Formula; Space group; Functional; Remark; Result
P63/mmc Hf2S(0001) on R-3c In5Cl9(10-11); -; r2SCAN+rVV10 with HSE06 band edges; this method failed a lab check: a barrier's change between two metals on one substrate; "electron Schottky barrier 0.14 eV; hole Schottky barrier 3.54 eV"
MnGa2MoO6; C2/c; r2SCAN+U; -; "square root of the per-axis mean-square displacement (MSD) of Mn at 0 K 0.044 Å; square root of the per-axis mean-square displacement (MSD) of Ga at 0 K 0.037 Å; square root of the per-axis mean-square displacement (MSD) of Mo at 0 K 0.032 Å; square root of the per-axis mean-square displacement (MSD) of O at 0 K 0.055 Å"